DFT results

Crystal, Space group, Functional, Result
Sc2Mg2Tc, "I4/mmm, No. 139", r2SCAN, plasma frequency 4.20 eV; rms Fermi velocity ⟨v_F²⟩^(1/2) 4.66 ×10⁵ m/s; product of electrical resistivity ρ and carrier mean free path λ 15.3 ×10⁻¹⁶ Ω m²; minimum plasma frequency 3.91 eV; highest plasma frequency ωp in any direction 4.35 eV; resistivity–mean free path product along the best axis 14.9 ×10⁻¹⁶ Ω m²
ScTiAl4, "F-43m, No. 216", r2SCAN, plasma frequency 2.91 eV; rms Fermi velocity ⟨v_F²⟩^(1/2) 3.62 ×10⁵ m/s; product of electrical resistivity ρ and carrier mean free path λ 24.0 ×10⁻¹⁶ Ω m²; current spin polarisation P -80 %
Sc4Ir3In, "P4/mmm, No. 123", r2SCAN, plasma frequency 4.33 eV; rms Fermi velocity ⟨v_F²⟩^(1/2) 5.25 ×10⁵ m/s; product of electrical resistivity ρ and carrier mean free path λ 14.8 ×10⁻¹⁶ Ω m²; minimum plasma frequency 3.71 eV; highest plasma frequency ωp in any direction 5.35 eV; resistivity–mean free path product along the best axis 10.9 ×10⁻¹⁶ Ω m²
Y2Mn2Ge2C, "C2/m, No. 12", r2SCAN, plasma frequency 1.77 eV; rms Fermi velocity ⟨v_F²⟩^(1/2) 2.25 ×10⁵ m/s; product of electrical resistivity ρ and carrier mean free path λ 37.2 ×10⁻¹⁶ Ω m²; minimum plasma frequency 0.87 eV; highest plasma frequency ωp in any direction 2.37 eV; resistivity–mean free path product along the best axis 21.7 ×10⁻¹⁶ Ω m²
TiPd4Au, Cmme, r2SCAN, plasma frequency 2.82 eV; rms Fermi velocity ⟨v_F²⟩^(1/2) 2.67 ×10⁵ m/s; product of electrical resistivity ρ and carrier mean free path λ 19.5 ×10⁻¹⁶ Ω m²; minimum plasma frequency 2.03 eV; highest plasma frequency ωp in any direction 3.41 eV; resistivity–mean free path product along the best axis 15.2 ×10⁻¹⁶ Ω m²
Y2Cu2Se, "R-3m, No. 166", r2SCAN, plasma frequency 3.83 eV; rms Fermi velocity ⟨v_F²⟩^(1/2) 4.77 ×10⁵ m/s; product of electrical resistivity ρ and carrier mean free path λ 16.9 ×10⁻¹⁶ Ω m²; minimum plasma frequency 2.78 eV; highest plasma frequency ωp in any direction 4.25 eV; resistivity–mean free path product along the best axis 13.7 ×10⁻¹⁶ Ω m²
CeY2N3, "P-3m1, No. 164", r2SCAN, plasma frequency 2.51 eV; rms Fermi velocity ⟨v_F²⟩^(1/2) 3.46 ×10⁵ m/s; product of electrical resistivity ρ and carrier mean free path λ 33.8 ×10⁻¹⁶ Ω m²; minimum plasma frequency 2.41 eV; highest plasma frequency ωp in any direction 2.56 eV; resistivity–mean free path product along the best axis 30.6 ×10⁻¹⁶ Ω m²
BaCu2Sn2, C2/m, r2SCAN, plasma frequency 3.87 eV; rms Fermi velocity ⟨v_F²⟩^(1/2) 5.79 ×10⁵ m/s; product of electrical resistivity ρ and carrier mean free path λ 20.7 ×10⁻¹⁶ Ω m²; minimum plasma frequency 3.35 eV; highest plasma frequency ωp in any direction 4.20 eV; resistivity–mean free path product along the best axis 18.1 ×10⁻¹⁶ Ω m²